Computed values

zinc replacing germanium or silicon at the interface between the Ge layer and the Si0.25Ge0.75(001) substrate, 1.59×10¹⁴/cm²
functional: HSE06
remark: the alloy is an ordered stand-in
segregation energy from bulk Si0.25Ge0.75: -0.15 eV
segregation energy from bulk Ge: 0.05 eV
partitioning energy (bulk Ge minus bulk Si0.25Ge0.75): -0.20 eV

Ba2YCr3O8 in P4/mmm, tetragonal
functional: HSE06
calculated bandgap: 0.00 eV

LaIr3Si7 in R-3c, rhombohedral, (11-23)-oriented surface, Si-terminated, with La beneath, from the bulk band edges
functional: HSE06
valence band maximum below the vacuum level: 3.35 eV

SrPb2PtO6 in P21/c, monoclinic
functional: r2SCAN
DOS at EF: 0.20 per eV per atom

Sc6RhGa5 in Cmmm, orthorhombic
functional: r2SCAN
scandium 3d occupation number per atom: 1.9
barycentre of the filled part of the Sc 3d band referenced to the Fermi energy: -2.21 eV
rhodium 4d occupation number per atom: 8.3
barycentre of the filled part of the Rh 4d band referenced to the Fermi energy: -2.92 eV
gallium 4s occupation number per atom: 1.2
barycentre of the filled part of the Ga 4s band referenced to the Fermi energy: -6.90 eV

Sc8CN3S4 in R-3m
functional: r2SCAN
remark: metallic, and in good metals electrons carry most of the heat
ratio of bulk modulus to shear modulus: 1.38
longitudinal sound velocity: 8.53 km/s
transverse sound velocity: 5.18 km/s
mean sound velocity vm: 5.72 km/s
characteristic Debye temperature Θ: 699 K
minimum lattice thermal conductivity: 1.8 W/(m·K)

Ca2MgTe3 in Cc
functional: r2SCAN
average distance from the Te site to its 4 nearest neighbors: 2.980 Å

RuIrSi2 in Cm, monoclinic
functional: r2SCAN
elastic modulus c46: 12.7 GPa

double perovskite LiLa2RuO6, 300 K
functional: r2SCAN
lattice thermal conductivity along the a axis: 3.5 W/(m·K)
lattice thermal conductivity along the b axis: 2.4 W/(m·K)
lattice part of the thermal conductivity along c: 3.7 W/(m·K)

SnHgS2 in P3m1, +1% uniaxial strain along [11-20]
functional: r2SCAN
remark: doubtful: it relaxed to a cell whose proportions differ from the given one's by over 8%
wavenumber of the lowest-lying optical phonon at the Brillouin zone centre (negative if imaginary): 14.25 cm⁻¹

GaSnON in Pca21, at 600 K
functional: r2SCAN+rVV10
lattice thermal conductivity along the a axis: 14 W/(m·K)
lattice thermal conductivity along the b axis: 1.9 W/(m·K)
lattice part of the thermal conductivity along c: 17 W/(m·K)

LaCuAl3 in I4mm, tetragonal
functional: r2SCAN
bare intraband plasma frequency ħω_p: 4.32 eV
smallest eigenvalue of the unscreened plasma frequency tensor: 3.80 eV
lowest volume plasmon energy Ep: 13.43 eV
localised surface plasmon Q factor (−ε1/ε2) for 633 nm light: 0.06
solar-weighted absorptance of an optically thick sample: 40 %
visible light transmittance of a 10 nm film: 19 %